Simulation summary

DFT-r2SCAN run on strontium copper silicide (SrCuSi) [P-6m2] finished: unit-cell volume = 67.74 Å³, number of formula units Z = 1, volume per atom = 22.58 Å³
DFT-r2SCAN run on Li-Pt-Al compound LiPt2Al [Fm-3m] finished: unit-cell volume (Z = 4) = 212.3 Å³, volume per atom = 13.27 Å³